DFT results

Sc3IrRuTl [I4/mmm] / PBEsol+DMFT / Sommerfeld coefficient γ: 5.406 mJ/(mol K²)